We ran r²SCAN on CuIr₃ [Cmmm, No. 65] (remark: without LO-TO splitting) and found that its highest Γ-point phonon frequency is 214 1/cm. We ran PET-OMat-S (machine-learned potential) on WNb₃Si₃Ge [Pm, No. 6] (remark: without LO-TO splitting) and found that its highest Γ-point phonon frequency is 412 1/cm. When CdZn₄S₂Te₃ [R3m, No. 160] is calculated with MACE-MPA-0+D3(BJ) (machine-learned potential) (remark: without LO-TO splitting), the highest Γ-point phonon frequency is 298 1/cm. When Ba2CoGe2O7 [P-421m] is calculated with r2SCAN+U (remark: without LO-TO splitting), the highest Γ-point phonon frequency is 838 1/cm.